First-principles data

compound & space group & theory & result \\
\hline
indium gallium aluminum antimonide InGaAl2Sb4 & Cm & WC & cell volume V 490.7 Å³; number of formula units Z 2; volume per atom 30.67 Å³ \\
FeRh4CuIn2 intermetallic & P4/mmm & r2SCAN & cell volume (8 atoms) 118.2 Å³ \\
lithium manganese tin oxide Li2Mn3SnO8 & Cmc21 & r2SCAN+U & unit cell volume 579.6 Å³; number of formula units Z 4 \\
Sr2Fe3O6Cl & P-421m & r2SCAN & cell volume 899.0 Å³; number of formula units Z 4 \\
ScMo5 intermetallic & C2/m & OFR2 & unit cell volume (Z = 2) 192.4 Å³ \\
ordered CuSi0.5Ge0.5O3 & Pmm2 & rev-vdW-DF2 & cell volume 120.5 Å³; number of atoms in the cell 10 \\
calcium metatantalate & P-31m & PBEsol & unit cell volume (Z = 1) 119.1 Å³ \\
Tl2MgGeCl6 & R-3 & r2SCAN+rVV10 & volume of the unit cell (hexagonal axes) 772.2 Å³; number of atoms in the cell 30; volume per atom 25.74 Å³ \\
tungsten molybdenum sulfide WMoS4 & Cm & HSE06+D3 & cell volume 214.0 Å³; number of formula units Z 2 \\
silver indium sulfide & I-4m2 & PBE & conventional cell volume (32 atoms) 2238 Å³; volume per atom 69.94 Å³ \\
MoCr8 intermetallic & I4/mmm & HSE06 & unit cell volume (Z = 2) 209.5 Å³; volume per atom 11.64 Å³ \\
Sc3In2N5 & Immm & PET-MAD-S 1.6 (machine-learned potential) & unit cell volume 236.9 Å³; number of atoms in the cell 20 \\